Simulation summary

According to DFT-HSE06, C13H9N5O5Zn (C2/c) has a calculated band gap of 4.2 eV.

At the HSE06+SOC level, LaCuTeS (P21/c) shows a undoped Seebeck coefficient (600 K) of -112 μV/K and a undoped Seebeck coefficient (900 K) of -84 μV/K.

At the DFT-r2SCAN level, Ba2Sr6PdPt (Fm-3m) shows a states at Fermi level with spin-orbit coupling of 0.58 per eV per atom.

According to r²SCAN+rVV10, C10H12I2N2 (P-1) has an electron mass (at 7° from a) of 3.1 m_e, an electron mass (at 15° from b) of 7.4 m_e and an electron mass (at 2° from the normal to the ab plane) of 26 m_e.

At the mBEEF level, SbTeO (I4/mmm) shows a volume of 22 Å³ per atom.

At the r²SCAN+rVV10 level, Zn2MnWS6 (C2/m) shows a net magnetic moment of 0.0 μB per atom.

At the r²SCAN+rVV10 level, CdC10N2H8I2 (Cmmm) shows an electron mass (along c) of 2.1 m_e, an electron mass (along b) of 8.9 m_e and an electron mass (along a) of 20 m_e.

According to DFT-r2SCAN, La3Rh8Au (R-3m) has an absorption of a small sphere in water (400 to 700 nm) of 13 μm²/μm³ and an absorption of a small sphere in water (700 to 1350 nm) of 3.2 μm²/μm³.

According to DFT-r2SCAN, Sc3HfZn2 (P4/mmm) has an absorption of a small sphere in water (400 to 700 nm) of 19 μm²/μm³ and an absorption of a small sphere in water (700 to 1350 nm) of 7.6 μm²/μm³.

At the DFT-HSE06 level, Na2CaZn2S4 (C2/m) shows a calculated band gap of 3.3 eV.

At the DFT-r2SCAN level, NaInMo2O8 (P-1) shows an electrons per atom (filled shells, O 2p) of 4.8 and a band centre from the valence band top (filled shells, O 2p) of -1.71 eV.

At the r²SCAN+rVV10 level, Ca2La3Si3 (P63/mcm) shows a net magnetic moment of 0.0 μB per atom.